Simulation summary

PBEsol predicts that ordered SiZr0.5Ti0.5O4 (Cmm2) has a unit cell volume (24 atoms) of 231.1 Å³.
r²SCAN+U predicts that potassium dichromate (C2/c) has a volume of the conventional unit cell of 709.7 Å³, a number of formula units Z of 4 and a volume per atom of 16.13 Å³.
PET-OMat-S (machine-learned potential) predicts that GaBNAs (P3m1) has a volume of the conventional unit cell (Z = 1) of 52.69 Å³.
WC predicts that CaAl2Te4 (P4/nbm) has a unit cell volume (14 atoms) of 423.3 Å³ and a volume per atom of 30.23 Å³.